Formula & Space group & Theory & Result \\
\hline
UPa$_3$Cs$_4$O$_{12}$ & Im-3m & r2SCAN & valence-band separation E$_{v1}$ − E$_{v2}$ within the VBM spin channel 1.40 eV; E$_{VBM}$ − E$_{VBM}$(opposite spin) 1.38 eV \\
DyFe3(BO3)4 & P3121 & r2SCAN+U & valence-band separation E$_{v1}$ − E$_{v2}$ within the VBM spin channel 0.00 eV \\
La2CuPtO6 & P21/m & r2SCAN & valence-band separation E$_{v1}$ − E$_{v2}$ within the VBM spin channel 0.00 eV \\
UCa$_3$Na$_2$S$_6$ & C2/m & r2SCAN & valence-band separation E$_{v1}$ − E$_{v2}$ within the VBM spin channel 0.04 eV \\
PaCuFrS$_3$ & Cmcm & r2SCAN+rVV10 & valence-band separation E$_{v1}$ − E$_{v2}$ within the VBM spin channel 0.00 eV \\
C$_6$H$_{18}$Cl$_2$N$_{18}$NiO$_4$ & P3 & r2SCAN+rVV10 & valence-band separation E$_{v1}$ − E$_{v2}$ within the VBM spin channel 0.00 eV; E$_{VBM}$ − E$_{VBM}$(opposite spin) 0.10 eV \\
CrScPoO$_6$ & P-31c & r2SCAN & valence-band separation E$_{v1}$ − E$_{v2}$ within the VBM spin channel 0.00 eV \\
WGdO$_4$Cl & C2/m & r2SCAN & valence-band separation E$_{v1}$ − E$_{v2}$ within the VBM spin channel 0.21 eV \\
SmGdO2S & P3m1 & r2SCAN & valence-band separation E$_{v1}$ − E$_{v2}$ within the VBM spin channel 0.00 eV \\
PuBaLiO$_3$ & P2$_1$/m & r2SCAN & valence-band separation E$_{v1}$ − E$_{v2}$ within the VBM spin channel 0.02 eV \\
Cr$_2$FeSe$_4$ & C2/m & r2SCAN & valence-band separation E$_{v1}$ − E$_{v2}$ within the VBM spin channel 0.03 eV \\